{"formula": "SnVS3", "sg": "Pnma", "case": "absolute temperature 300 K", "xc": "r²SCAN+rVV10", "remark": "metallic, and in good metals electrons carry most of the heat; the lattice part leaves out scattering by electrons, so may be too high", "lattice thermal conductivity (kL) [W/(m K)]": 1.1, "lattice thermal conductivity κl in the absence of isotopic disorder [W/(m K)]": 1.1, "polycrystalline lattice thermal conductivity (100 nm grain size) [W/(m K)]": 0.93, "lattice thermal diffusivity (D_lat) [mm²/s]": 0.60, "ρc_v [MJ/(m³ K)]": 1.89, "heat-capacity-weighted relative anharmonic linewidth (% of phonon frequency)": 4.5}
{"formula": "BaSrGeO4", "sg": "P212121", "case": "absolute temperature 300 K", "xc": "r2SCAN", "lattice thermal conductivity (kL) [W/(m K)]": 1.2, "lattice thermal conductivity κl in the absence of isotopic disorder [W/(m K)]": 1.2, "polycrystalline lattice thermal conductivity (100 nm grain size) [W/(m K)]": 1.1, "lattice thermal diffusivity (D_lat) [mm²/s]": 0.55, "ρc_v [MJ/(m³ K)]": 2.15, "heat-capacity-weighted relative anharmonic linewidth (% of phonon frequency)": 4.6}